DFT (PBEsol) predicts that ScCo2Ag (space group P4/mmm) (remark: another spin order may be lower) has a magnetic moment of 1.70 μB per formula unit.
DFT (r2SCAN) gives Cu2Al (space group P6_122) a net magnetic moment of 0.00 μB/formula unit.
hybrid DFT (HSE06) predicts that Mg4MnTe4Se (space group Cm) has a total spin moment of 0.00 μB per formula unit.
r²SCAN+U gives Li3LaF6 (space group P21/m) a total magnetization per formula unit of 0.00 μB.
DFT (r2SCAN) gives CoPd2Au (space group R-3m) a total magnetic moment of 2.62 μB/formula unit.
DFT (r2SCAN) gives LiZrPtAl (space group F-43m) a total magnetization per formula unit of 0.00 μB.
DFT (r2SCAN) predicts that Ni34Zn12N11 (space group Cmmm) has a net magnetic moment of 0.00 μB/formula unit.
HSE06+D3 predicts that δ-GaSe (space group P6_3mc) has a magnetic moment of 0.00 μB/formula unit.
r²SCAN+D4 gives SbTeBr (space group Pnma) a magnetic moment of 0.00 μB per formula unit.
DFT (r2SCAN) gives Ta4NiGa (space group P4/mcc) a magnetic moment of 0.00 μB per formula unit.
DFT (r2SCAN) predicts that Ag3As2O6 (space group P6_3/mcm) has a total magnetic moment of 0.00 μB per formula unit.
DFT (r2SCAN) predicts that VMnCoAl (space group P4_2/mmc) (remark: the magnetic order is undecided) has a net magnetisation of 0.41 μB per formula unit.